First-principles data

We ran DFT-PBEsol on Ga substituting for Cd (site 3 of 8) in Cd4SSe3 (P3m1) (1 in 24) (remark: doubtful) and found that its total magnetization of the cell is 0.095 μB and its largest atomic spin magnetic moment is 0.021 μB.

When Nb substituting for Sr in SrAl4O7 (C2/c) (1 in 4) is calculated with DFT-PBEsol, the total magnetization of the cell is 3 μB and the largest atomic spin magnetic moment is 1.623 μB.